Lu3Sc2Ge3 (space group P63/mcm), spin-orbit: if heavy by Eliashberg theory (on r2SCAN's linear response, with PBEsol's spin-orbit correction) → Tc from the isotropic Eliashberg equations using r2SCAN with any SOC correction applied 0.0 K, anisotropic Eliashberg Tc (r2SCAN, with any spin-orbit correction) 0.0 K, EPC constant λ (r2SCAN, SOC-corrected where applicable) 0.22, logarithmic average phonon frequency ω_log in r2SCAN, including any spin-orbit correction 17.1 meV, r2SCAN electronic specific heat coefficient γ, including any spin-orbit correction 12.61 mJ/(mol K²), λ⟨ω²⟩ 90 meV²
Ca3MgO (space group Pm-3m, cubic) by isotropic Eliashberg theory in r2SCAN → Tc from the isotropic Eliashberg equations using r2SCAN with any SOC correction applied 0.0 K